{"compound": "monoclinic LiLa₂Te₄", "space_group": "P2₁/m", "method": "r2SCAN+rVV10", "states at the Fermi level [per eV per atom]": 0.10}
{"compound": "Ni3Sn-type MoRh₃", "method": "r2SCAN meta-GGA", "states at the Fermi level [per eV per atom]": 0.84}